| Compound | Symmetry | Functional | Result |
|---|---|---|---|
| Sc4SbTe3 | Pmm2, No. 25 | PBEsol | unit-cell volume (Z = 1) 198.3 Å³ |
| B19 TiPt | - | MEAM (force field) | conventional cell volume 63.22 Å³; number of formula units Z 2 |
| TiMoC2 | R-3m, No. 166 | SevenNet-l3i5 (machine-learned potential) | unit cell volume (hexagonal axes) 123.4 Å³; number of atoms in the cell 12 |
| SrRhAl6 | P4/mmm, No. 123 | MS-PBEl | unit cell volume 159.7 Å³; number of formula units Z 1 |
| Cd3ZnO4 | C2/m | PBE+D3 | unit cell volume 202.3 Å³; number of atoms in the cell 16 |
| Co3Mo3Pt2 | Pmm2 | PBEsol | cell volume V (8 atoms) 106.6 Å³ |
| Sc3Pd2PtIn3 | P-62m, No. 189 | r2SCAN | unit cell volume 175.3 Å³; number of atoms in the cell 9 |
| Sr2Ni2Ru2Si3Ge | C2, No. 5 | PBEsol | volume of the unit cell 342.4 Å³; number of formula units Z 2 |
| beta-quartz GeO2 | P6222 | HSE06 | cell volume V (9 atoms) 147.8 Å³ |
| CdAlAsS | R3m, No. 160 | PET-OMAD-S (machine-learned potential) | unit cell volume (hexagonal axes, 12 atoms) 282.6 Å³; volume per atom 23.55 Å³ |
| C30H22N6 | P-1, No. 2 | r2SCAN+rVV10 | cell volume V (Z = 1) 578.8 Å³ |
| Pt2Se3 | R-3m, No. 166 | rev-vdW-DF2 | cell volume V (hexagonal axes, 30 atoms) 606.2 Å³ |
| C15 NbCr2 | Fd-3m, No. 227 | LDA | unit cell volume 315.6 Å³; number of atoms in the cell 24 |
| TiCoGe | P-62m, No. 189 | PBEsol | unit cell volume (9 atoms) 119.4 Å³ |
| InPS3 | C2/m, No. 12 | HSE06+D3(BJ) | volume of the unit cell 408.2 Å³; number of formula units Z 4 |
| AgLaPt | P4/nmm, No. 129 | r2SCAN+SOC | unit cell volume 136.2 Å³; number of formula units Z 2 |
| CoRhPd | P3m1, No. 156 | r2SCAN | conventional cell volume (3 atoms) 40.35 Å³; volume per atom 13.45 Å³ |
| V3CAs | Cmcm | PBEsol | volume of the unit cell 234.6 Å³; number of formula units Z 4; volume per atom 11.73 Å³ |
| B20 CoSi | P213 | PBEsol | unit-cell volume 85.12 Å³; number of atoms in the cell 8 |
| LiMg2AlTe4 | I-4, No. 82 | r2SCAN+rVV10 | unit cell volume 501.9 Å³; number of formula units Z 2 |
| Mn5Ge2 | C2/c, No. 15 | PET-OMat-S (machine-learned potential) | volume of the conventional unit cell (Z = 4) 355.4 Å³ |
| InP | R-3m | GFN1-xTB (tight binding) | unit cell volume (hexagonal axes) 332.1 Å³; number of formula units Z 6 |
| CsKUBr6 | F-43m, No. 216 | r2SCAN | volume of the unit cell (Z = 4) 1357 Å³ |
| LuCo2B2 | Fddd, No. 70 | r2SCAN | volume of the conventional unit cell 459.8 Å³; number of atoms in the cell 40 |